compound; space group; method; result
MoNaSi2O6; P-1, no. 2; r²SCAN; "volume of the conventional unit cell 220.2 Å³; number of atoms in the cell 20"
ZnHgTe2; P-4m2, no. 115; PET-OMat-S (machine-learned potential); volume of the conventional unit cell (4 atoms) 132.2 Å³
KCsH2Cl4; I422, no. 97; r2SCANh; "volume of the conventional unit cell 436.9 Å³; number of formula units Z 2"
BiSbO3; Pna21, no. 33; r²SCAN; "volume of the conventional unit cell (20 atoms) 354.8 Å³; volume per atom 17.74 Å³"
CaBa3; Pmm2, no. 25; HSE06; volume of the conventional unit cell (4 atoms) 244.1 Å³
Ag2In3Sn2; C2/m; PET-OMat-S (machine-learned potential); volume of the conventional unit cell (Z = 2) 350.2 Å³
PtSrGe; P213, no. 198; PBEsol; "volume of the conventional unit cell 285.8 Å³; number of formula units Z 4"
chalcopyrite InCuTe2; -; PET-OMAD-S (machine-learned potential); "volume of the conventional unit cell 475.9 Å³; number of formula units Z 4"
Mg6PtAg5; Cmmm; r²SCAN; volume of the conventional unit cell (Z = 2) 421.4 Å³
Mn2SmBSi; Cmcm, no. 63; PBE; "volume of the conventional unit cell 293.0 Å³; number of formula units Z 4"
TaMoW2; Fm-3m; r²SCAN; "volume of the conventional unit cell 259.9 Å³; number of formula units Z 4"
Co4PdLa; Cmmm, no. 65; r²SCAN; "volume of the conventional unit cell (12 atoms) 186.3 Å³; volume per atom 15.52 Å³"
Na2LiBi3ZrS8; C2/m; PET-OMat-S (machine-learned potential); "volume of the conventional unit cell 738.0 Å³; number of formula units Z 2"
Hf2TaNiSi4; Pmm2; PBEsol; "volume of the conventional unit cell (8 atoms) 122.2 Å³; volume per atom 15.27 Å³"
Re3AlO12; Ia-3, no. 206; r2SCANh; "volume of the conventional unit cell 2376 Å³; number of formula units Z 8; volume per atom 18.56 Å³"
PdNb2Si2; C2/m, no. 12; r²SCAN; "volume of the conventional unit cell 307.4 Å³; number of atoms in the cell 20"
TiHfO4; Pc, no. 7; PBE; "volume of the conventional unit cell 132.2 Å³; number of atoms in the cell 12; volume per atom 11.02 Å³"
ZrScAg3Te5; C2221, no. 20; r2SCAN+rVV10; volume of the conventional unit cell (Z = 4) 1044 Å³
WTc3N4Cl8; C2; r2SCAN+U+rVV10; "volume of the conventional unit cell 633.0 Å³; number of atoms in the cell 32"
Co2H; Pnnm, no. 58; PBE; "volume of the conventional unit cell 47.34 Å³; number of atoms in the cell 6"
GaIn3Te2Se2; Pm, no. 6; MACE-MPA-0+D3(BJ) (machine-learned potential); "volume of the conventional unit cell 498.3 Å³; number of formula units Z 2"
LuMg2Cr3S8; R-3m; r²SCAN; volume of the conventional unit cell (hexagonal axes, 42 atoms) 838.7 Å³
PbSe2; P42/mnm, no. 136; r2SCAN+SOC; volume of the conventional unit cell (6 atoms) 185.9 Å³
GaLi3GeSe5; Pna21, no. 33; r²SCAN; volume of the conventional unit cell (Z = 4) 948.8 Å³
AuO2; Fmmm, no. 69; rev-vdW-DF2; "volume of the conventional unit cell (Z = 4) 198.5 Å³; volume per atom 16.54 Å³"
Sr4PCl5; Immm, no. 71; r2SCAN+rVV10; volume of the conventional unit cell (Z = 2) 596.8 Å³
ScZrP2; P4/mmm; PET-OMAD-S (machine-learned potential); "volume of the conventional unit cell 71.62 Å³; number of atoms in the cell 4"
MoRe3O12; Im-3m, no. 229; PBE; volume of the conventional unit cell (Z = 2) 438.7 Å³
WZrGeSi3; P4mm, no. 99; BEEF-vdW; "volume of the conventional unit cell (6 atoms) 92.65 Å³; volume per atom 15.44 Å³"
YbNaSe2; P63/mmc, no. 194; r²SCAN; "volume of the conventional unit cell 199.9 Å³; number of formula units Z 2"
PdS2; Pbca, no. 61; LDA; "volume of the conventional unit cell 211.0 Å³; number of atoms in the cell 12"
SnNaK2Cl5; Cmc21, no. 36; r2SCAN+rVV10; volume of the conventional unit cell (36 atoms) 1018 Å³